First-principles data

Within DFT-PBEsol, Mo$_2$Ag$_3$Co$_3$ (space group Amm2) is found to have a unit cell volume of 224.0 Å³ and a number of formula units Z of 2.
Ag$_2$CuAsS$_4$ (space group C2) was studied in DFT-r2SCAN, where its cell volume equals 334.9 Å³ and its number of formula units Z equals 2.
Within DFT-r2SCAN, PbLaSbTe$_4$ (space group P2/m) is found to have a unit cell volume of 256.4 Å³, a number of formula units Z of 1 and a volume per atom of 36.63 Å³.
Within OFR2, L12 Pt$_3$In is found to have a unit cell volume of 63.97 Å³ and a number of formula units Z of 1.
Cu$_2$SO (space group Fmmm) was studied in DFT-HSE06 (remark: doubtful: it relaxed to a cell whose proportions differ from the given one's by over 8%), where its cell volume (32 atoms) equals 474.8 Å³ and its volume per atom equals 14.84 Å³.
PuSe$_2$Br$_2$ (space group P-1) was studied in r2SCAN+rVV10, where its volume of the conventional unit cell (Z = 2) equals 307.6 Å³.
Within DFT-r2SCAN, CuIn$_2$Ge$_2$N$_5$ (space group P1) is found to have a conventional cell volume (Z = 4) of 512.0 Å³.
Hf5Pd (space group P4/mmm) was studied in r2SCAN-L, where its cell volume equals 125.6 Å³ and its number of formula units Z equals 1.
Within revPBE, Zn$_5$Sn (space group R32) is found to have a unit cell volume (hexagonal axes) of 333.5 Å³, a number of atoms in the cell of 18 and a volume per atom of 18.53 Å³.
Within r2SCAN+rVV10, TaTe$_2$Cl$_6$ (space group P-1) is found to have a unit-cell volume of 507.4 Å³ and a number of atoms in the cell of 18.
rhombohedral CsGeI$_3$ was studied in revPBE (remark: it relaxed far from the starting structure), where its conventional cell volume (hexagonal axes) equals 861.5 Å³ and its number of formula units Z equals 3.
YScCTe (space group P63mc) was studied in DFT-r2SCAN, where its cell volume V equals 162.8 Å³ and its number of formula units Z equals 2.
Within DFT-HSE06, MgVO3 (space group Cmcm) is found to have a cell volume V (20 atoms) of 276.4 Å³.
Within PBE+D3(BJ), WSSe (space group P-6m2) is found to have a volume of the unit cell of 111.4 Å³, a number of atoms in the cell of 6 and a volume per atom of 18.56 Å³.
AgHg2BS4 (space group I-42m) was studied in DFT-r2SCAN, where its unit cell volume (16 atoms) equals 334.1 Å³.
Within DFT (LDA), AlB5P5As (space group Pm) is found to have a cell volume V of 155.1 Å³ and a number of formula units Z of 1.
Y$_8$Bi$_2$Te$_3$S$_3$ (space group C2/m) was studied in SevenNet-0 (machine-learned potential), where its unit cell volume equals 869.5 Å³, its number of formula units Z equals 2 and its volume per atom equals 27.17 Å³.
Within PET-MAD-S 1.6 (machine-learned potential), InGaAlBAsN3 (space group P1) is found to have a unit-cell volume of 101.0 Å³ and a number of atoms in the cell of 8.
Within DFT-PBE, wurtzite InP is found to have a volume of the conventional unit cell of 105.1 Å³ and a number of formula units Z of 2.
Within PBE+D3(BJ), Ge$_2$S$_2$TeSe (space group P3m1) is found to have a cell volume (12 atoms) of 259.7 Å³ and a volume per atom of 21.64 Å³.
Within PET-MAD-S 1.6 (machine-learned potential), beta-WSi$_2$ is found to have a volume of the unit cell of 119.3 Å³ and a number of formula units Z of 3.
Within r2SCAN+rVV10, Rb$_2$LiNbS$_4$ (space group P-1) is found to have a unit-cell volume (Z = 4) of 890.6 Å³ and a volume per atom of 27.83 Å³.
TiHCl (space group R-3m) was studied in DFT-r2SCAN, where its unit cell volume (hexagonal axes) equals 261.9 Å³ and its number of atoms in the cell equals 18.
Within PET-OMat-S (machine-learned potential), NbVC$_2$ (space group R-3m) is found to have a volume of the unit cell (hexagonal axes) of 123.0 Å³, a number of atoms in the cell of 12 and a volume per atom of 10.25 Å³.